MoAl5 contact to ZnTe(110) / r²SCAN / interface energy 1.17 J/m²
Mo2C contact to SiGe(001) / r²SCAN / interface energy 1.60 J/m²
SrGe contact to SiGe(110) / r²SCAN / interface energy 0.619 J/m²
Au/Co / r²SCAN / interface energy 0.851 J/m² / work of separation 2.42 J/m²
ZrNi on α-Ga2O3(11-20) / r²SCAN / interface energy -5.21 J/m²
ZrB2 on ZnTe(001) / r²SCAN / interface energy 1.58 J/m²
MoSi2 on GaP(110) / r²SCAN / interface energy 1.87 J/m²
TiIr3 contact to GaN(10-10) / r²SCAN / interface energy 2.11 J/m²
Au contact to β-Ga2O3(001) / r²SCAN / interface energy 1.88 J/m²
TiSb2 contact to Si(001) / r²SCAN / interface energy 1.08 J/m²
TiAl2 contact to AlN(10-10) / r²SCAN / interface energy 2.14 J/m²
Ti3SiC2 on InP(001) / r²SCAN / interface energy -0.63 J/m²
TiNi2Ga contact to Si(111) / r²SCAN / interface energy -1.09 J/m²
BaGe on c-BN(001) / r²SCAN / interface energy 4.19 J/m²
Y5Ge3 on Ge(111) / r²SCAN / interface energy -0.05 J/m²
Ni2Si contact to Si(001), with segregated Sb / r²SCAN / interface energy 1.27 J/m²
MgCu2 contact to ZnO(0001) / r²SCAN / interface energy -2.58 J/m²
ZrRu2 contact to CdZnTe2(001) / r²SCAN / interface energy 0.52 J/m²
Rh contact to Ge(001) / r²SCAN / interface energy -1.29 J/m²
TaRu contact to GaN(10-10) / r²SCAN / interface energy 0.63 J/m²
Os contact to AlN(0001) / r²SCAN / interface energy 3.35 J/m²
Ni3Ge contact to β-Ga2O3(-201) / r²SCAN / interface energy 1.71 J/m²
ZrZn on CdS(10-10) / r²SCAN / interface energy -0.83 J/m²
Pb contact to GaN(10-10) / r²SCAN / interface energy 1.46 J/m²
Au3Cu contact to GaN(0001) / r²SCAN / interface energy 1.30 J/m²
La contact to Cd2SeTe(110) / r²SCAN / interface energy -4.26 J/m²
AuAl2 on AlGaSb2(001) / r²SCAN / interface energy 0.80 J/m²
RuGa on 3C-SiC(001) / r²SCAN / interface energy 1.37 J/m²
Pb contact to AlP(110) / r²SCAN / interface energy 0.887 J/m²
NiSi2 contact to Si(001), with segregated O / r²SCAN / interface energy -0.29 J/m²
PdBi2 contact to AlGaAs2(001) / r²SCAN / interface energy 0.75 J/m²
HfGe2 contact to ZnSe(110) / r²SCAN / interface energy 0.41 J/m²